DFT results

[r²SCAN] Na12MgZn12In4Ge16 (space group #217): redness minus yellowness (a* − b*) = 5.0